Computed values

r²SCAN run on YCoNi4 (Cmmm, no. 65) finished: unit-cell volume = 161.2 Å³, number of atoms in the cell = 12, volume per atom = 13.43 Å³
GGA-PBEsol run on Ti2Pt3 (C2/m, no. 12) finished: unit-cell volume (Z = 2) = 150.6 Å³, volume per atom = 15.06 Å³
PBE0+SOC run on AgGa2SbTe2 (I-4m2, no. 119) finished: unit-cell volume (Z = 2) = 363.0 Å³
r²SCAN+rVV10 run on Er2HfS5 (C2/m, no. 12) finished: unit-cell volume (32 atoms) = 768.6 Å³
GGA-PBEsol run on LaSi2NbO8 (I-4m2) finished: unit-cell volume = 284.4 Å³, number of atoms in the cell = 24
LDA run on NaSrP (F-43m) finished: unit-cell volume (Z = 4) = 328.3 Å³
AM05 run on InBiS2 (R-3m, no. 166) finished: unit-cell volume (hexagonal axes) = 304.1 Å³, number of atoms in the cell = 12
PET-OMat-S (machine-learned potential) run on Cu2CdSnTe4 (I-42m, no. 121) finished: unit-cell volume = 497.1 Å³, number of formula units Z = 2
PET-OMAD-S (machine-learned potential) run on KScSe2 (P-3m1, no. 164) finished: unit-cell volume = 102.3 Å³, number of atoms in the cell = 4, volume per atom = 25.57 Å³
GGA-PBEsol run on LaYC4 (P4/nmm, no. 129) finished: unit-cell volume = 180.6 Å³, number of atoms in the cell = 12
r²SCAN run on Hf2Rh2Au (P4/mbm, no. 127) finished: unit-cell volume (Z = 2) = 176.1 Å³
GGA-PBEsol run on TiVGe4 (F222, no. 22) finished: unit-cell volume = 357.3 Å³, number of formula units Z = 4